Formula; Method; Remark; Specific heat capacity in the harmonic approximation at 100 K [J/g·K]; Specific heat capacity in the harmonic approximation at 150 K [J/g·K]; Specific heat capacity in the harmonic approximation at 200 K [J/g·K]; Specific heat capacity in the harmonic approximation at 250 K [J/g·K]; Specific heat capacity in the harmonic approximation at room temperature [J/g·K]; Specific heat capacity in the harmonic approximation at 400 K [J/g·K]
(TiO2)0.79(PbO)0.21 glass; r2SCAN+rVV10; a learned potential made the glass; 0.196; 0.296; 0.374; 0.432; 0.475; 0.530